Calculated properties

[r2SCAN] monoclinic CuMgInTe₃ (Cm, monoclinic): r2SCAN-calculated ε_inf = 8.51
[r2SCAN+rVV10] CaWO4·2H2O (C2/c): V/N = 12 Å³ per atom
[r2SCAN] ScCu5Au6 (Cmmm): imaginary part of the interband dielectric function at 0.5 eV = 97, imaginary part of the interband dielectric function at 0.75 eV = 54, imaginary part of the interband dielectric function at 1 eV = 28, imaginary part of the interband dielectric function at 1.25 eV = 22, imaginary part of the interband dielectric function at 1.5 eV = 16, imaginary part of the interband dielectric function at 2 eV = 14
[r2SCAN] orthorhombic LaMg₆Ni₆ (Immm, orthorhombic): bare plasma frequency ωpl = 3.11 eV, vF,rms = 3.64 ×10⁵ m/s, interconnect figure of merit ρλ = 19.9 ×10⁻¹⁶ Ω m², lowest Drude plasma frequency = 2.61 eV, plasma frequency along the direction where it is highest = 3.79 eV, product of bulk resistivity and mean free path (ρ0λ) along the optimal axis = 14.5 ×10⁻¹⁶ Ω m²
[r2SCAN] tetragonal Pd₂AgGa (P4/mmm, tetragonal): V/N = 15 Å³ per atom
[r2SCAN] monoclinic Cu₂HgSiSeS₃ (Cm, monoclinic): F_vib(50 K) = 37 meV atom⁻¹, F_vib(100 K) = 32 meV atom⁻¹, F_vib(200 K) = 12 meV atom⁻¹, F_vib(298 K) = -18 meV atom⁻¹, F_vib(600 K) = -152 meV atom⁻¹, F_vib(1000 K) = -387 meV atom⁻¹
[r2SCAN with HSE06 band edges] PtTe₂/6H-SiC (0001) contact (remark: this method failed its lab check): barrier height ΦBn = 0.51 eV, barrier height ΦBp = 2.40 eV
[r2SCAN+rVV10] RbLi2Sb (Pmmn): theoretical smallest direct gap = 1.22 eV, theoretical SOC-corrected band gap = 1.17 eV